Computed values

ZrWMo₂N₄ in P3̄m1 by PBE → cell volume (8 atoms) 84.86 Å³, volume per atom 10.61 Å³
YNb₂Fe₉ in R3̄m by r2SCAN → cell volume (hexagonal axes, Z = 3) 504.4 Å³, volume per atom 14.01 Å³
SrNiSO6 in P312 by PBEsol → cell volume (Z = 1) 102.6 Å³
ordered Zn₀.₂₅Cd₀.₇₅S in P4̄3m by AM05 → cell volume (8 atoms) 189.4 Å³
Dy₂Zr₂O₇ pyrochlore by r2SCAN → cell volume 1152 Å³, number of atoms in the cell 88
TaAlPt₃ in Cmcm by r²SCAN+SOC → cell volume 313.4 Å³, number of formula units Z 4, volume per atom 15.67 Å³
Y2Ni2Ga in Immm by r²SCAN+rVV10 → cell volume 181.5 Å³, number of atoms in the cell 10, volume per atom 18.15 Å³
α-tin monoselenide in Pnma by r2SCAN → cell volume 226.3 Å³, number of formula units Z 4
NaLuPd₂F₈ in I422 by r2SCAN → cell volume (24 atoms) 309.8 Å³
TaP (tantalum phosphide) in I4₁md by PBEsol → cell volume (8 atoms) 123.5 Å³, volume per atom 15.44 Å³
ordered In₀.₅Al₀.₅As in R3m by HSE06+D3 → cell volume (hexagonal axes, 12 atoms) 295.0 Å³
antifluorite lithium telluride by revPBE → cell volume 287.5 Å³, number of formula units Z 4
Lu₂OSeF₂ in R3̄m by SevenNet-l3i5 (machine-learned potential) → cell volume (hexagonal axes, 36 atoms) 534.2 Å³
GeTe2 in P41212 by MACE-MPA-0 (machine-learned potential) (remark: doubtful: it relaxed to a cell whose proportions differ from the given one's by over 8%) → cell volume 395.4 Å³, number of formula units Z 4
Al₃N₂P in P3m1 by PET-MAD-S 1.6 (machine-learned potential) → cell volume (Z = 1) 79.03 Å³
FeCr₃S₆ in R3 by PBEsol → cell volume (hexagonal axes) 491.1 Å³, number of formula units Z 3
Na₆P₂O₅S₃ in P1 by r²SCAN+rVV10 → cell volume (Z = 1) 258.9 Å³, volume per atom 16.18 Å³
MnFeB₃ in Cmcm by r2SCAN → cell volume (Z = 4) 163.2 Å³, volume per atom 8.160 Å³
CaO₂ (calcium peroxide) in Immm by r2SCAN → cell volume 76.83 Å³, number of atoms in the cell 6
PaPt₈ in I4/mmm by r2SCAN → cell volume 296.3 Å³, number of formula units Z 2
Ti2WNi in Immm by PBEsol → cell volume 113.7 Å³, number of formula units Z 2
Nb₄CoSi in P4/mcc by PET-OMAD-S (machine-learned potential) → cell volume 187.4 Å³, number of atoms in the cell 12
AgGaTeSe in Cc by r2SCAN → cell volume 443.0 Å³, number of atoms in the cell 16, volume per atom 27.69 Å³
Mo₃Si₄ in I4/mmm by MACE-MPA-0 (machine-learned potential) → cell volume (14 atoms) 193.0 Å³, volume per atom 13.79 Å³